NiAs-type vanadium monophosphide / LDA / cell volume V (Z = 2) 50.62 Å³
Y4InZn [P4/mmm, No. 123] / r2SCAN / unit cell volume (Z = 1) 166.9 Å³
Ca4Zn3In [I4/mmm, No. 139] / r2SCAN / conventional cell volume 407.8 Å³ / number of atoms in the cell 16 / volume per atom 25.49 Å³
Pd4Au [C2/m, No. 12] / HSE06 / unit cell volume (10 atoms) 154.6 Å³
Sr2CaAsPO8 [R3m] / MACE-MPA-0 (machine-learned potential) / conventional cell volume (hexagonal axes) 527.6 Å³ / number of atoms in the cell 39 / volume per atom 13.53 Å³
CaPbTi2O6 [Pmm2, No. 25] / SevenNet-0 (machine-learned potential) (remark: doubtful: it relaxed to a cell whose proportions differ from the given one's by over 8%) / unit-cell volume (Z = 1) 137.3 Å³
CaLa2Ag5Au [Amm2, No. 38] / PBEsol / cell volume 415.8 Å³ / number of atoms in the cell 18
Ba3SSe2 [Immm, No. 71] / PBEsol / unit-cell volume 407.7 Å³ / number of formula units Z 2
Li2PbGeSe4 [I-42m] / r2SCAN / volume of the unit cell 384.0 Å³ / number of atoms in the cell 16
RbScTiO4 [I4mm] / BLYP / unit-cell volume (14 atoms) 224.8 Å³ / volume per atom 16.06 Å³
half-Heusler LuPtBi [F-43m] / rVV10 / cell volume V 305.9 Å³ / number of atoms in the cell 12
ZrCrNbN3 [Imm2, No. 44] / MACE-MPA-0 (machine-learned potential) / unit cell volume (Z = 2) 128.9 Å³